Formula  Symmetry  Theory  Calculated min. direct gap [eV]
InClBr2  P1  HSE06+D3(BJ)  4.057
Sc3AlN4  Pm-3m  r2SCAN  0.811